First-principles data

Y7CoSe5 (Cmc21)
functional: r²SCAN
formation energy: -1.56 eV per atom

Sc2Ni2BiSb (Pm)
functional: r²SCAN
formation energy: -0.84 eV per atom

UIrGe2 (Immm)
functional: LDA
formation energy: -0.36 eV per atom

2H-LiNbS2
functional: r2SCAN+rVV10
formation energy: -1.49 eV per atom

NbW4 (R-3m)
functional: r²SCAN
formation energy: -0.05 eV per atom

Rb3LiNp3Se8 (R-3m)
functional: r2SCAN+rVV10
formation energy: -1.56 eV per atom

Na2AgRhF8 (Cmmm)
functional: r²SCAN
formation energy: -2.10 eV per atom

Heusler Pd2TiSn
functional: MACE-MPA-0 (a learned potential that was trained on PBE), at its own relaxed structure and not DFT's
formation energy: -0.60 eV per atom

TiAsPO6F2 (P3m1)
functional: PBEsol
remark: doubtful: it includes the strain energy of another functional's geometry
formation energy: -2.27 eV per atom

SrHoNiH5 (P21/c)
functional: r²SCAN
formation energy: -0.61 eV per atom

MgIn2SnO6 (P-6m2)
functional: MACE-MPA-0 (machine-learned potential)
formation energy: -1.81 eV per atom

MnGe (C2/m)
functional: r²SCAN
formation energy: -0.10 eV per atom

HfNiGe (Pnma)
functional: r²SCAN
formation energy: -0.78 eV per atom

Sc4Mg3Au (P4/mmm)
functional: r²SCAN
formation energy: -0.25 eV per atom

Ti4NiAg (P4/mmm)
functional: rev-vdW-DF2
remark: doubtful: it includes the strain energy of another functional's geometry
formation energy: -0.20 eV per atom

RbKRhCl6 (P312)
functional: r2SCAN+rVV10
formation energy: -1.39 eV per atom

FeV2Te4 (C2/m)
functional: r²SCAN
formation energy: -0.40 eV per atom

Hf3Bi (Cmcm)
functional: r²SCAN
formation energy: -0.14 eV per atom

Cs2Zn(CO3)2 (R-3m)
functional: r2SCAN+rVV10
formation energy: -1.72 eV per atom

Tm3Pt (Pnma)
functional: r²SCAN
formation energy: -0.83 eV per atom

CdZn5O6 (P3m1)
functional: BLYP
formation energy: -1.51 eV per atom

Gd7Ti8O26 (P1)
functional: r2SCAN+U
formation energy: -3.52 eV per atom

Y12Fe2Ni2GaPb (Immm)
functional: r²SCAN
formation energy: -0.27 eV per atom

Ti2AlC (R-3m)
functional: r²SCAN
formation energy: -0.78 eV per atom

SrRh2As2 (P21/c)
functional: r²SCAN
formation energy: -0.90 eV per atom

Sr5PtAg2 (C2/c)
functional: r²SCAN
formation energy: -0.39 eV per atom

Hf5Al2C3 (R-3m)
functional: MACE-MPA-0 (machine-learned potential)
formation energy: -0.81 eV per atom

K2(H2O2)(C2O4) (C2/c)
functional: r²SCAN
formation energy: -1.31 eV per atom

Cd2CoF6 (P42/mnm)
functional: r2SCAN+U
formation energy: -2.42 eV per atom

Pb2SnS3 (Immm)
functional: HSE06
remark: doubtful: it includes the strain energy of another functional's geometry
formation energy: -0.49 eV per atom

YRh3As2 (Pmmn)
functional: r²SCAN
formation energy: -0.94 eV per atom

Y2AgC (R-3m)
functional: r²SCAN
formation energy: -0.33 eV per atom